Computed values

| compound | symmetry | theory | result |
|---|---|---|---|
| AgCo3Pd2Se8 | R3m, rhombohedral | r²SCAN | permittivity at 633 nm (ε1) 4.8; permittivity at 633 nm (ε2) 18 |
| LaPdCu4 | F-43m, cubic | r²SCAN | shear modulus 39.3 GPa; Young's modulus 106 GPa; Poisson ratio 0.35; density 8.99 g/cm³; hydrostatic bulk modulus 115 GPa; universal anisotropy index 0.00 |
| Rb3Na3MgBr8 | R-3m, rhombohedral | r2SCAN+rVV10 | quadrupole coupling size (Na) 0.815 MHz; highest NQR line (Na) 0.409 MHz; field gradient Vzz (Mg) 0.151 ×10²¹ V/m²; field gradient's asymmetry (Mg) 0.00; quadrupole coupling size (Mg) 0.726 MHz; highest NQR line (Mg) 0.218 MHz |
| TiNiRhPd | Pmmm | r2SCAN+SOC | orbital moments (spins along a, Ti) -0.004 μB; orbital moments (spins along a, Ni) 0.033 μB |